{"formula": "TiV2Ge2", "sg": "P4/mbm", "xc": "DFT-r2SCAN", "cell volume [Å³]": 145.4, "number of formula units Z": 2}
{"formula": "Ge", "sg": "P43212", "xc": "MACE-MPA-0 (machine-learned potential)", "cell volume V [Å³]": 263.5, "number of atoms in the cell": 12}
{"formula": "RbCO2", "sg": "Pbam", "xc": "SevenNet-0+D3(BJ) (machine-learned potential)", "unit-cell volume [Å³]": 259.2, "number of atoms in the cell": 16, "volume per atom [Å³]": 16.20}
{"formula": "Ir2CoNi", "sg": "C2/m", "xc": "DFT-r2SCAN", "unit cell volume [Å³]": 102.4, "number of atoms in the cell": 8}
{"formula": "anatase-type ZrO₂", "xc": "DFT-PBEsol", "cell volume V [Å³]": 169.2, "number of atoms in the cell": 12}
{"formula": "YAl2", "sg": "P6/mmm", "xc": "DFT-r2SCAN", "unit cell volume (Z = 1) [Å³]": 62.75}
{"formula": "tetragonal perovskite PbTiO₃", "xc": "optB88-vdW", "cell volume V (5 atoms) [Å³]": 68.41}
{"formula": "La3 Lu3 Mo1 Sb2", "sg": "P-62m, No. 189", "xc": "DFT-PBEsol", "unit cell volume (9 atoms) [Å³]": 253.3}
{"formula": "Mg1 Ni1 Pd1 Si2 Sr1", "sg": "Cm, No. 8", "xc": "DFT-r2SCAN", "unit cell volume [Å³]": 222.1, "number of formula units Z": 2, "volume per atom [Å³]": 18.51}
{"formula": "γ-Ge₃N₄", "sg": "Fd-3m, No. 227", "xc": "DFT-PBE", "volume of the conventional unit cell (56 atoms) [Å³]": 575.1}
{"formula": "MgHg2SSe2", "sg": "P3m1", "xc": "DFT-PBEsol", "unit cell volume [Å³]": 127.6, "number of atoms in the cell": 6}
{"formula": "B3 BeTe", "xc": "DFT-r2SCAN", "unit cell volume (Z = 4) [Å³]": 181.1}
{"formula": "Mn₂GaC MAX phase", "xc": "DFT-r2SCAN", "cell volume [Å³]": 90.32, "number of atoms in the cell": 8}
{"formula": "Ba4 Bi2 O1", "sg": "I4mm, No. 107", "xc": "r2SCAN+rVV10", "unit cell volume (14 atoms) [Å³]": 519.1}
{"formula": "Al12 Nb1", "sg": "Im-3, No. 204", "xc": "MACE-MPA-0 (machine-learned potential)", "unit cell volume (26 atoms) [Å³]": 439.5}
{"formula": "Ge3 I2 Sb2 Te5", "sg": "P-3m1, No. 164", "xc": "r2SCAN+D4", "volume of the unit cell (Z = 1) [Å³]": 382.1}
{"formula": "CuAl2-type In₂Cu", "xc": "DFT-HSE06", "cell volume [Å³]": 239.2, "number of atoms in the cell": 12, "volume per atom [Å³]": 19.93}
{"formula": "Zr3Zn", "sg": "Pmmm", "xc": "DFT-r2SCAN", "unit-cell volume [Å³]": 82.28, "number of formula units Z": 1}
{"formula": "Rh1 Sn1 Sr1", "sg": "P4/nmm, No. 129", "xc": "PET-OMAD-S (machine-learned potential)", "cell volume (Z = 2) [Å³]": 150.4}
{"formula": "Cu7 Zn1", "sg": "Fm-3m, No. 225", "xc": "vdW-DF-cx", "unit cell volume [Å³]": 373.4, "number of formula units Z": 4}
{"formula": "Mo1 N2 Ti1", "sg": "P-3m1, No. 164", "xc": "PET-MAD-S 1.6 (machine-learned potential)", "unit cell volume (Z = 1) [Å³]": 39.58, "volume per atom [Å³]": 9.894}
{"formula": "C1 S1 Sc2", "sg": "I-42d, No. 122", "xc": "OFR2", "volume of the unit cell (Z = 4) [Å³]": 275.1}
{"formula": "B2 Ce1 Co3", "sg": "P6/mmm, No. 191", "xc": "DFT-r2SCAN", "conventional cell volume [Å³]": 65.46, "number of formula units Z": 1}
{"formula": "Ge1 Ir1 Ti1", "sg": "P-6m2, No. 187", "xc": "DFT-r2SCAN", "unit-cell volume (Z = 1) [Å³]": 45.12, "volume per atom [Å³]": 15.04}
{"formula": "half-Heusler TiPtSn", "sg": "F-43m, No. 216", "xc": "PET-OMat-S (machine-learned potential)", "unit cell volume (Z = 4) [Å³]": 241.9, "volume per atom [Å³]": 20.16}
{"formula": "Ag1 Li3", "sg": "Pm-3m, No. 221", "xc": "DFT-PBEsol", "unit cell volume (Z = 1) [Å³]": 64.81}
{"formula": "orthorhombic BaTiO₃", "xc": "PET-OMat-S+D3(BJ) (machine-learned potential)", "volume of the unit cell [Å³]": 131.4, "number of formula units Z": 2}
{"formula": "Cl4 Fe1 Mn1", "sg": "C2/m, No. 12", "xc": "DFT (LDA)", "cell volume [Å³]": 235.7, "number of atoms in the cell": 12}
{"formula": "Al1 In2 O6 Sc1", "sg": "P-6m2, No. 187", "xc": "DFT (LDA)", "unit cell volume (Z = 1) [Å³]": 115.8, "volume per atom [Å³]": 11.58}
{"formula": "EuGa2(SeO3)4", "sg": "P2/m", "xc": "DFT-r2SCAN", "volume of the unit cell (19 atoms) [Å³]": 265.1}
{"formula": "N3 Nb2 Ta1", "sg": "P-62m, No. 189", "xc": "DFT-r2SCAN", "unit cell volume [Å³]": 65.10, "number of formula units Z": 1}
{"formula": "Ca3 Ga9 Ni2", "sg": "Immm, No. 71", "xc": "DFT-r2SCAN", "cell volume [Å³]": 494.2, "number of formula units Z": 2}